First-principles data

With r2SCAN, we obtain for Cu16CdFe7Sn8Se32 (space group I-42m) a unit cell volume (Z = 2) of 2968 Å³. Calculations on Ge2As2Te5 (space group P-3m1) with vdW-DF-cx yield a unit cell volume (Z = 1) of 240.7 Å³.